Calculated properties

compound, space group, method, unit cell volume (hexagonal axes) [Å³], number of formula units Z, volume per atom [Å³]
rhombohedral potassium hexafluoroplatinate(V), R-3m, DFT-PBEsol, 366.6, 3, 15.27